Calculated properties

r2SCAN+rVV10 run on tetragonal Rb3InBr4 in I4/mmm finished: band centre from the valence band top (filled shells, Br 4p) = -2.27 eV
r2SCAN+rVV10 run on monoclinic C14H6Br2S4 in P21/c finished: band centre from the valence band top (filled shells, Br 4p) = -3.83 eV